Simulation summary

crystal & space group & theory & result \\
\hline
Sc-Zr-Cu compound ScZr$_{2}$Cu & I4/mmm, tetragonal & r2SCAN & ρλ along the worst axis 18.5 ×10⁻¹⁶ Ω m²; spin polarization P of the electric current 0.0 % \\
Hf-Zr compound HfZr$_{5}$ & P6/mmm, hexagonal & r2SCAN & ρλ along the worst axis 16.2 ×10⁻¹⁶ Ω m² \\
La5Cu2Sn & I4/mcm & r2SCAN & ρλ along the worst axis 29.3 ×10⁻¹⁶ Ω m²; spin polarization P of the electric current 6 % \\
molybdenum manganese silicide Mo$_{2}$Mn$_{3}$Si & R-3m, rhombohedral & r2SCAN & ρλ along the worst axis 23.4 ×10⁻¹⁶ Ω m² \\
Ca-Ta-Rh compound CaTa$_{2}$Rh$_{3}$ & P4/mmm, tetragonal & r2SCAN & ρλ along the worst axis 53.1 ×10⁻¹⁶ Ω m² \\
Ca-Ga compound CaGa$_{4}$ & C2/m, monoclinic & r2SCAN & ρλ along the worst axis 64.8 ×10⁻¹⁶ Ω m² \\
Ba-Pt compound Ba$_{4}$Pt & Cmce, orthorhombic & r2SCAN+rVV10 & ρλ along the worst axis 92.9 ×10⁻¹⁶ Ω m²; spin polarization P of the electric current 5 % \\
Mg-In-Sn compound MgInSn$_{2}$ & P4/mmm, tetragonal & r2SCAN & ρλ along the worst axis 11.0 ×10⁻¹⁶ Ω m² \\
Ca-Sc-Ga compound CaScGa$_{2}$ & Amm2, orthorhombic & r2SCAN & ρλ along the worst axis 101 ×10⁻¹⁶ Ω m² \\
H$_{2}$I$_{3}$ & Fdd2, orthorhombic & r2SCAN+rVV10 & ρλ along the worst axis 75.1 ×10⁻¹⁶ Ω m² \\
lithium palladium antimonide Li$_{3}$Pd$_{4}$Sb & I4/mmm, tetragonal & r2SCAN & ρλ along the worst axis 18.8 ×10⁻¹⁶ Ω m² \\
Sc-Mg-Ag compound Sc$_{5}$MgAg$_{6}$ & Immm, orthorhombic & r2SCAN & ρλ along the worst axis 16.1 ×10⁻¹⁶ Ω m² \\
praseodymium palladium germanide Pr$_{2}$Pd$_{3}$Ge$_{5}$ & Ibam, orthorhombic & r2SCAN & ρλ along the worst axis 42.0 ×10⁻¹⁶ Ω m² \\
TiNb2Rh3 & Cmmm & r2SCAN & ρλ along the worst axis 23.8 ×10⁻¹⁶ Ω m² \\
Y-Pd-Zn-Al compound Y$_{2}$Pd$_{4}$ZnAl$_{3}$ & P-4m2, tetragonal & r2SCAN & ρλ along the worst axis 20.1 ×10⁻¹⁶ Ω m² \\
aluminum titanium vanadium nitride AlTi$_{2}$V$_{2}$N$_{3}$ & P6$_{3}$/mmc, hexagonal & r2SCAN & ρλ along the worst axis 91.8 ×10⁻¹⁶ Ω m² \\
ordered Hf$_{0.5}$Ti$_{0.5}$Ga & P4/mmm, tetragonal & r2SCAN & ρλ along the worst axis 13.6 ×10⁻¹⁶ Ω m² \\
Ca-Mg-Ir compound CaMg$_{2}$Ir & Pnma, orthorhombic & r2SCAN & ρλ along the worst axis 25.4 ×10⁻¹⁶ Ω m² \\
Sc-Ag-Au compound Sc$_{3}$Ag$_{2}$Au & P4/mmm, tetragonal & r2SCAN & ρλ along the worst axis 12.6 ×10⁻¹⁶ Ω m² \\
niobium gallium silicide Nb$_{12}$Ga$_{3}$Si & Pmmm, orthorhombic & r2SCAN & ρλ along the worst axis 11.0 ×10⁻¹⁶ Ω m² \\
Sr-Ag-Zn compound SrAg$_{2}$Zn$_{2}$ & I4/mmm, tetragonal & r2SCAN & ρλ along the worst axis 16.4 ×10⁻¹⁶ Ω m² \\
Hf$_{3}$GeC & Cmcm, orthorhombic & r2SCAN & ρλ along the worst axis 23.5 ×10⁻¹⁶ Ω m² \\
Rh6IrPd & P4/mmm & r2SCAN & ρλ along the worst axis 6.63 ×10⁻¹⁶ Ω m² \\
yttrium niobium silicide Y$_{2}$Nb$_{3}$Si$_{4}$ & P4$_{1}$2$_{1}$2, tetragonal & r2SCAN & ρλ along the worst axis 62.0 ×10⁻¹⁶ Ω m² \\
zirconium antimonide ZrSb$_{2}$ & I4/mcm, tetragonal & r2SCAN & ρλ along the worst axis 98.5 ×10⁻¹⁶ Ω m² \\
AgCuPtMg$_{3}$Y$_{3}$ & P-6, hexagonal & r2SCAN & ρλ along the worst axis 19.4 ×10⁻¹⁶ Ω m² \\
Y$_{3}$GeTe$_{2}$ & Immm, orthorhombic & r2SCAN+rVV10 & ρλ along the worst axis 29.0 ×10⁻¹⁶ Ω m² \\
Zr-Fe-Ag compound Zr$_{6}$FeAg$_{2}$ & P-62m, hexagonal & r2SCAN & ρλ along the worst axis 34.2 ×10⁻¹⁶ Ω m² \\
Ba-Mg-Ga-Sn compound Ba$_{2}$MgGa$_{4}$Sn$_{3}$ & P-4m2, tetragonal & r2SCAN & ρλ along the worst axis 193 ×10⁻¹⁶ Ω m² \\
Zr2Mo4In3C3 & C2/c & r2SCAN & ρλ along the worst axis 44.0 ×10⁻¹⁶ Ω m² \\
Rh-Cu-Au compound Rh$_{4}$Cu$_{15}$Au & P4/mmm, tetragonal & r2SCAN & ρλ along the worst axis 13.2 ×10⁻¹⁶ Ω m² \\
Y-Fe-Ir compound Y$_{3}$Fe$_{2}$Ir$_{4}$ & P-1, triclinic & r2SCAN & ρλ along the worst axis 31.0 ×10⁻¹⁶ Ω m²; spin polarization P of the electric current -18 % \\